DFT results

Compound, Space group, Functional, Result
Ta5Mo2, R-3m, PET-MAD-S 1.6 (machine-learned potential), "unit cell volume (hexagonal axes, Z = 3) 365.3 Å³; volume per atom 17.40 Å³"
Co2FeZn, P4/mmm, DFT (PBE), unit cell volume (4 atoms) 46.85 Å³
GeMnSe4, C2/m, r²SCAN+rVV10, unit cell volume 262.4 Å³; number of atoms in the cell 12
AgIn(SO4)2, R-3, r2SCAN meta-GGA, "unit cell volume (hexagonal axes, 36 atoms) 442.8 Å³"
Mg2CdZnTe4, R3m, PBEsol+D3(BJ), unit cell volume (hexagonal axes) 744.6 Å³; number of formula units Z 3
SrPdSi2, Cmcm, DFT (PBEsol), unit cell volume (16 atoms) 313.4 Å³
RbTl2ErBr6, R3, r²SCAN+rVV10, unit cell volume (hexagonal axes) 1120 Å³; number of formula units Z 3
ZrI, R-3m, r²SCAN+rVV10, "unit cell volume (hexagonal axes, Z = 6) 351.4 Å³"
zincblende GaN, -, HSE06 hybrid DFT, unit cell volume (8 atoms) 91.02 Å³; volume per atom 11.38 Å³
BaTaBiO6, P312, r²SCAN+D3(BJ)-ATM, unit cell volume (9 atoms) 148.2 Å³
K2TaNbO6, Fm-3m, DFT (PBE), unit cell volume (40 atoms) 521.9 Å³; volume per atom 13.05 Å³
Ti2CO2, I-4m2, optB88-vdW, unit cell volume 128.6 Å³; number of formula units Z 2